Simulation summary

At the r2SCAN+rVV10 level, orthorhombic Bi2In2La5 [Cmce] shows a volume magnetization μ0M of 0.037 T and an electron spin polarisation at εF of 77 %.
According to r2SCAN, at 300 K with vibrations, cubic NiCo3Si8 [Pm-3m] has a phonon-corrected volume V at 300 K from the r2SCAN meta-GGA of 12.70 Å3/atom.
According to r2SCAN shifted to the HSE06 gap, LiSb3O4Br2 [Amm2] has a refractive index along the a axis at 589 nm of 2.53, a RI at 589 nm (along b) of 2.54 and a real part of the refractive index for E ∥ c at 589 nm of 2.37.
According to HSE06 hybrid DFT, AuIrO2 [P63/mmc] has a calculated lowest direct band-gap energy E_dir of 2.660 eV.
According to r2SCAN+U, BaLa2Fe2O7 [I4/mmm] has an energy above the convex hull of 0.0 meV per atom and a crystallographic density Dx of 6.57 g/cm3.
At the r2SCAN+rVV10 level, Bi2MoO4(TeO3)2 [C2/c] shows an effective mass of electrons of 1.80 m_e.
According to r2SCAN+rVV10 with HSE06 band edges, substitutional nitrogen on the oxygen site (NO) in orthorhombic C8H6Cl2O4 [Pnma] (site 8d at 0.1 0.1 0.12, in equilibrium with the phases into which the crystal would decompose) has a formation energy (charge +1, Fermi level at VBM) of 1.44 eV, a formation energy (charge 0, Fermi level at VBM) of 1.41 eV and a formation energy (charge -1, Fermi level at VBM) of 3.24 eV.
According to r2SCAN+rVV10, cubic ScCuFr2Cl6 [Fm-3m] has a heat of formation of -2.10 eV/atom.
According to r2SCAN meta-GGA, hexagonal GaNiMo [P-62m] has an atomic volume of 13.3 Å3/atom.
According to r2SCAN meta-GGA, hcp gold has a luminous transmittance T_lum for a 10 nm thin film of 48 %, a bandwidth of hyperbolic dispersion of 0.00 eV and an average imaginary part of the interband relative permittivity (800–2500 nm) of 0.37.
According to optB86b-vdW, trigonal Al2Ge [P-3m1] has a crystallographic density Dx of 4.06 g/cm3, an energy above the convex hull of competing phases of 118 meV per atom and a Fermi-level density of states of 0.42 per eV per atom.
According to r2SCAN meta-GGA, tetragonal Zn3Ru [I4/mmm] has an unscreened plasma frequency of 3.39 eV, an rms band velocity at the Fermi level of 5.82 ×10⁵ m/s, an electrical resistivity times electron MFP of 25.9 ×10⁻¹⁶ Ω m², an ωp,min of 3.05 eV, a maximum plasma energy ħω_p of 3.55 eV and a figure of merit ρλ along the optimal transport axis of 23.6 ×10⁻¹⁶ Ω m².
According to r2SCAN meta-GGA, a randomly mixed alloy of Gd2Ti0.5Sn1.5O7 [Fd-3m] has a heat of formation of -3.00 eV/atom.
According to HSE06@PBE, orthorhombic antimony selenide [Pnma] has a calculated band gap of 1.26 eV. Experimentally, it has a band gap of 1.2 eV (orthorhombic, 0 K, approximate).
According to r2SCAN+rVV10, rhombohedral RhBa8As3Cl4 [R-3m] has a Vzz at the Rh nucleus of 0.31 ×10²¹ V/m², a rhodium electric field gradient (EFG) asymmetry parameter of 0.00, a Vzz at the As nucleus of 3.81 ×10²¹ V/m², an arsenic electric field gradient (EFG) asymmetry parameter of 0.14, a magnitude of the As quadrupole coupling constant of 28.7 MHz and a highest-frequency As NQR line of 14.4 MHz.
According to r2SCAN meta-GGA, trigonal ZrSrTeO6 [P312] has an energy above the convex hull of 25 meV per atom, an E_coh per atom of 5.51 eV/atom, a crystallographic density Dx of 4.99 g/cm3 and a formation energy with SOC of -2.523 eV/atom.
According to DFT (PBEsol), rhombohedral NbCu3Se3Te [R3m] has a bulk modulus B of 40 GPa.
According to optB88-vdW, chalcopyrite-type zinc silicon phosphide has a heat of formation of -0.34 eV/atom. Measurements on it find a formation enthalpy of -123.9 kJ/mol.
According to r2SCAN with HSE06 band edges, substitutional fluorine on the sulfur site (FS) in sulvanite-type copper tantalum sulfide has a FWHM at 300 K of the luminescence from hole capture by a centre of charge 0 of 0.39 eV.
At the r2SCAN with HSE06's shift level, amorphous Si45Zn29Ti16Al10 oxide (remark: a learned potential made the glass) shows a calculated Tauc bandgap Eg of 4.671 eV and an index of refraction (n) for 633 nm light of 1.731.
According to r2SCAN meta-GGA, orthorhombic ReLi5N4 [Pmmn] has a N rms displacement from equilibrium along a, ⟨u_a²⟩^(1/2), at 298 K of 0.082 Å, a u_rms(N) along b at 298 K of 0.083 Å and a root mean square atomic displacement (N, ∥ c, 298 K) of 0.082 Å.
At the r2SCAN meta-GGA level, tetragonal Pt2RuPa [P4/mmm] shows a wavelength of the dip in R(λ) of 600 nm and a dip reflectance of 46 %.
According to HSE06, on the structure from r2SCAN, of the electrons alone, at long wavelengths, tetragonal Ti2La3Ge2Si2N11 [P4_2bc] has an optical birefringence from the HSE06 hybrid functional of 0.018 and a n (HSE06) of 2.360.
At the r2SCAN meta-GGA level, the (001) surface of tetragonal ZrGeTe [P4/nmm] (outermost layer Te, subsurface Zr) shows an energy per unit area to cleave the crystal of 8.9 meV Å⁻² and a mean in-plane tensile surface stress of 0.2 N/m.
According to r2SCAN meta-GGA, orthorhombic NiHfSc [Pnma] has a density of states at the Fermi level with spin-orbit coupling of 0.60 per eV per atom and an E_coh (SOC) of 5.24 eV/atom.
At the HISS level, the (001) surface of tetragonal Ni2Cr [I4/mmm] (16.0 Å film) (remark: doubtful: it includes the strain energy of another functional's geometry) shows a surface formation energy of 2.10 J m-2.
According to r2SCAN meta-GGA, trigonal BaSbP2O8 [P-3] has an effective mass of electrons of 3.30 m_e.
According to r2SCAN+U, tetragonal WHfScO6 [P4_2nm] has a rate of change of the band gap with pressure of -5.0 meV/GPa, a calculated dE_g/d ln V of 1.10 eV, a calculated dE_g^dir/d ln V of 1.12 eV, a volume scaling exponent of the magnetic moment of 0.25 and an incompressibility K of 220 GPa.
At the r2SCAN+U level, orthorhombic Co2CuPbF8 [Cmmm] shows an average net Bader charge per Pb atom of 1.63 e, an average net Bader charge per Cu atom of 1.43 e, an average net Bader charge per Co atom of 1.55 e and an average net Bader charge per F atom of -0.77 e.
At the r2SCAN meta-GGA level, hexagonal Au3Mg6Ba2 [P-62m] shows a ρλ along the worst axis of 24.5 ×10⁻¹⁶ Ω m².
At the r2SCAN meta-GGA level, monoclinic MgBa2F6 [P2_1/c] shows a mh* along b of 6.5 m_e and a hole mass 7° off the c-axis of 36 m_e.
At the DFT (PBEsol) level, rhombohedral HfAl2MgO6 [R3] shows a heat of formation of -3.11 eV/atom.